Simulation summary

Formula, Symmetry, Case, Theory, Result, measured
PtIr3, "Imm2, orthorhombic", -, PBEsol, theoretical band gap 0.0 eV, -
VSc2H6, "Immm, orthorhombic", -, r2SCAN, density 3.35 g/cm³; energy above competing phases 28 meV/atom; cohesive energy 3.54 eV/atom; states at Fermi level 0.20 per eV per atom, -
Ir3Hf, "Pm-3m, cubic", -1.2% biaxial strain in the (001) plane, PBEsol, lowest optical phonon at the zone centre (negative if imaginary) 136.3 cm⁻¹; resistivity from phonons at 300 K (in the basal plane) 9.791 μΩ cm; resistivity from phonons at 300 K (along c) 9.828 μΩ cm; electron-phonon coupling constant λ 0.346; electrons' mean free path at 300 K 10.38 nm, -
CrAgRbO4, "P3m1, trigonal", -, r²SCAN+rVV10, energy of formation -1.7 eV/atom, -
K3HS, "R-3c, rhombohedral", -, r2SCAN, net moment 0.0 μB/atom, -
ordered CaBr0.5Cl1.5, "I212121, orthorhombic", -, r²SCAN+rVV10, theoretical band gap 5.1 eV, -
LiAuS2, Cm, -, PBE, energy of formation -0.5 eV/atom, -
FeAs (iron arsenide), "P4/nmm, tetragonal", -, r2SCAN, density 5.16 g/cm³; cohesive energy 3.67 eV/atom; states at Fermi level 0.415 per eV per atom, FeAs (Pnma): density 7.83 g/cm³